We ran DFT-r2SCAN on NiCrY2Si2C (space group Cm, monoclinic) and found that its E_hull is 36 meV atom⁻¹, its cohesive energy is 5.41 eV atom⁻¹, its electronic DOS g(E_F) is 0.44 per eV per atom, its Sommerfeld constant without mass enhancement is 7.35 mJ/(mol K²) and its density ρ is 5.31 g/cm3.
We ran DFT-r2SCAN on Bi4GdO8 (space group Cm, monoclinic) and found that its E_hull is 111 meV atom⁻¹, its cohesive energy is 4.38 eV atom⁻¹, its electronic DOS g(E_F) is 0.05 per eV per atom, its Sommerfeld constant without mass enhancement is 1.6 mJ/(mol K²), its density ρ is 8.75 g/cm3 and its formation enthalpy with spin-orbit coupling is -1.480 eV atom⁻¹.
We ran DFT-r2SCAN on In3Ag2Sr (space group C2/m, monoclinic) and found that its E_hull is 29 meV atom⁻¹, its cohesive energy is 2.77 eV atom⁻¹, its electronic DOS g(E_F) is 0.33 per eV per atom, its Sommerfeld constant without mass enhancement is 4.68 mJ/(mol K²) and its density ρ is 7.14 g/cm3.
We ran DFT-r2SCAN on InCo2Sm6 (space group Immm, orthorhombic) and found that its electronic DOS g(E_F) is 0.70 per eV per atom, its Sommerfeld constant without mass enhancement is 14.85 mJ/(mol K²), its density ρ is 7.80 g/cm3 and its net moment of the non-4f electrons is 0.00 μB per formula unit.
We ran r²SCAN+rVV10 on BaAgAuSiTe4 (space group C2) and found that its phonon entropy at 50 K is 101.6 J/(mol K), its phonon entropy at 100 K is 195.2 J/(mol K), its phonon entropy at 200 K is 313.6 J/(mol K), its phonon entropy at 298 K is 388.8 J/(mol K), its phonon entropy at 600 K is 525.6 J/(mol K) and its phonon entropy at 1000 K is 626.4 J/(mol K).
When PaCe2S6 (space group Immm, orthorhombic) is calculated with DFT-r2SCAN, the E_hull is 0.0 meV atom⁻¹, the cohesive energy is 5.64 eV atom⁻¹, the electronic DOS g(E_F) is 0.65 per eV per atom, the Sommerfeld constant without mass enhancement is 13.86 mJ/(mol K²), the density ρ is 5.50 g/cm3 and the formation enthalpy with spin-orbit coupling is -2.083 eV atom⁻¹.
We ran DFT-r2SCAN on Cs3N4H12F3 (space group I-43d, cubic) and found that its phonon entropy at 50 K is 70 J/(mol K), its phonon entropy at 100 K is 172 J/(mol K), its phonon entropy at 200 K is 323 J/(mol K), its phonon entropy at 298 K is 436 J/(mol K), its phonon entropy at 600 K is 669 J/(mol K) and its phonon entropy at 1000 K is 871 J/(mol K).
When Sc2MgGe2 (space group P4/mbm) is calculated with r²SCAN, harmonic, the ω_upper/ω_lower of the lowest phonon gap (r2SCAN, 1 if none) is 1, the DFT-r2SCAN zero point energy is 35.4 meV atom⁻¹ and the phonon entropy at 298 K calculated with r2SCAN is 147.0 J/(mol K).
We ran DFT-r2SCAN on Au5Sb (space group P-62m) and found that its E_hull is 83 meV atom⁻¹, its cohesive energy is 3.21 eV atom⁻¹, its electronic DOS g(E_F) is 0.27 per eV per atom, its Sommerfeld constant without mass enhancement is 3.90 mJ/(mol K²), its density ρ is 16.32 g/cm3 and its formation enthalpy with spin-orbit coupling is 0.081 eV atom⁻¹.
We ran PBEsol+DMFT on CoAuCu3In (space group P3m1) and found that its electronic heat capacity coefficient is 72.72 mJ/(mol K²).
We ran DFT-r2SCAN on Ca3Ga11 (space group Immm) and found that its E_hull is 48 meV atom⁻¹, its cohesive energy is 3.07 eV atom⁻¹, its electronic DOS g(E_F) is 0.33 per eV per atom, its Sommerfeld constant without mass enhancement is 11.1 mJ/(mol K²) and its density ρ is 5.36 g/cm3.
When V2Sc4Ge3C3 (space group C2/c, monoclinic) is calculated with DFT-r2SCAN, the E_hull is 28 meV atom⁻¹, the cohesive energy is 5.73 eV atom⁻¹, the electronic DOS g(E_F) is 0.44 per eV per atom, the Sommerfeld constant without mass enhancement is 12.5 mJ/(mol K²) and the density ρ is 5.09 g/cm3.